1. Ba4PSe2Br in P2/m, #10: r2SCAN+rVV10 CBM effective mass 0.43 m₀
2. La2RhSi in P21/m: r2SCAN average Bader charge of La 1.23 e, average Bader charge of Rh -1.42 e, average Bader charge of Si -1.03 e
3. MgNi2O4 in I41/a, #88: r2SCAN net spin moment 0.29 μB/atom
4. ordered CdS0.8Te0.2 in P3m1, #156, with the lattice vectors of Hg5S4Te: MACE-MPA-0 (machine-learned potential) lowest Γ-point phonon frequency excluding acoustic modes (imaginary reported as negative) 14.98 cm-1